Calculated properties

AgScCr2O8 (space group I-4m2) | r2SCAN | max. thickness-shear k²: 4.3 % | maximum effective transverse piezoelectric coefficient e31,f: 0.55 C/m2 | (e31,f²/ε)_max: 2.0 GPa
Cu2WTe4 (space group P-42m) | r2SCAN+rVV10 and r2SCAN | max. thickness-shear k²: 0.6 % | maximum effective transverse piezoelectric coefficient e31,f: 0.16 C/m2 | (e31,f²/ε)_max: 0.31 GPa
ordered FeSe1.5S0.5 (space group Pm) | r2SCAN | max. thickness-shear k²: 0.0 % | maximum effective transverse piezoelectric coefficient e31,f: 0.17 C/m2 | (e31,f²/ε)_max: 0.13 GPa
RuSbAs (space group Pmn2_1) | r2SCAN | max. thickness-shear k²: 0.0 % | maximum effective transverse piezoelectric coefficient e31,f: 0.20 C/m2 | (e31,f²/ε)_max: 0.13 GPa
GaIrS (space group Pmn21) | r2SCAN | max. thickness-shear k²: 0.3 % | maximum effective transverse piezoelectric coefficient e31,f: 0.28 C/m2 | (e31,f²/ε)_max: 0.36 GPa
Y2In2SeS3 (space group P3m1) | r2SCAN+rVV10 and r2SCAN | max. thickness-shear k²: 0.7 % | maximum effective transverse piezoelectric coefficient e31,f: 0.21 C/m2 | (e31,f²/ε)_max: 0.13 GPa
La2Ag2O2TeS (space group P4mm) | r2SCAN | max. thickness-shear k²: 1.1 % | maximum effective transverse piezoelectric coefficient e31,f: 0.23 C/m2 | (e31,f²/ε)_max: 0.28 GPa
bismuth disulfide (space group P2_1) | r2SCAN+rVV10 and r2SCAN | max. thickness-shear k²: 0.5 % | maximum effective transverse piezoelectric coefficient e31,f: 0.15 C/m2 | (e31,f²/ε)_max: 0.1 GPa
Mg2(PO4)Cl (space group Pna21) | r2SCAN | max. thickness-shear k²: 9.0 % | maximum effective transverse piezoelectric coefficient e31,f: 0.67 C/m2 | (e31,f²/ε)_max: 6.5 GPa
Cu2In2Te3S (space group C2) | r2SCAN+rVV10 and r2SCAN | max. thickness-shear k²: 0.3 % | maximum effective transverse piezoelectric coefficient e31,f: 0.08 C/m2 | (e31,f²/ε)_max: 0 GPa
α-LiGaSiO4 | r2SCAN | max. thickness-shear k²: 0.1 % | maximum effective transverse piezoelectric coefficient e31,f: 0.06 C/m2 | (e31,f²/ε)_max: 0.08 GPa
Ba2MnSe2F2 (space group P-4m2) | r2SCAN and HSE06 | max. thickness-shear k²: 0.2 % | maximum effective transverse piezoelectric coefficient e31,f: 0.11 C/m2 | (e31,f²/ε)_max: 0.12 GPa
BiIrS (space group P2_13) | r2SCAN | max. thickness-shear k²: 0.0 % | maximum effective transverse piezoelectric coefficient e31,f: 0.05 C/m2 | (e31,f²/ε)_max: 0 GPa
ZnGa2Se3S (space group P1) | r2SCAN | max. thickness-shear k²: 0.2 % | maximum effective transverse piezoelectric coefficient e31,f: 0.09 C/m2 | (e31,f²/ε)_max: 0.09 GPa
CdBeTe2 (space group Cm) | r2SCAN+rVV10 and r2SCAN | max. thickness-shear k²: 0.1 % | maximum effective transverse piezoelectric coefficient e31,f: 0.08 C/m2 | (e31,f²/ε)_max: 0.07 GPa
Cu8GeS6 (space group Pmn21) | r2SCAN | max. thickness-shear k²: 16.9 % | maximum effective transverse piezoelectric coefficient e31,f: 1.37 C/m2 | (e31,f²/ε)_max: 9.4 GPa
MgFeCrO4 (space group P4_122) | r2SCAN+U and HSE06 | max. thickness-shear k²: 0.0 % | maximum effective transverse piezoelectric coefficient e31,f: 0.03 C/m2 | (e31,f²/ε)_max: 0.01 GPa
Ca2AsPO7 (space group Cm) | r2SCAN | max. thickness-shear k²: 4.4 % | maximum effective transverse piezoelectric coefficient e31,f: 0.54 C/m2 | (e31,f²/ε)_max: 4.1 GPa
Mg2GaSbO6 (space group R3) | r2SCAN | max. thickness-shear k²: 3.2 % | maximum effective transverse piezoelectric coefficient e31,f: 0.53 C/m2 | (e31,f²/ε)_max: 3.0 GPa